Calculated properties

- AlIrFeTi [F-43m], at 600 kelvin: DFT (r2SCAN) lattice thermal conductivity 13 W/(m K), isotopically pure lattice thermal conductivity 13 W/(m K), lattice thermal conductivity in 100 nm grains 8.4 W/(m K), lattice thermal diffusivity 4.2 mm²/s, isochoric heat capacity 3.05 MJ/(m³ K), heat capacity weighted anharmonic linewidth percent of frequency 0.62
- RuFeCrGe [F-43m]: DFT (r2SCAN) mean Bader charge (Cr) 0.85 e, mean Bader charge (Fe) -0.08 e, mean Bader charge (Ru) -0.80 e, mean Bader charge (Ge) 0.03 e
- LiNpVO6 [P-1]: DFT (r2SCAN) energy above hull 0.0 meV/atom, cohesive energy 5.82 eV/atom, density 4.99 g/cm³, formation energy with spin-orbit coupling -2.767 eV/atom
- Yb2KCsP2 [P4mm]: r2SCAN+rVV10 mean Bader basin volume (Cs) 41.0 Å³, mean Bader basin volume (K) 25.4 Å³, mean Bader basin volume (Yb) 19.1 Å³, mean Bader basin volume (P) 43.3 Å³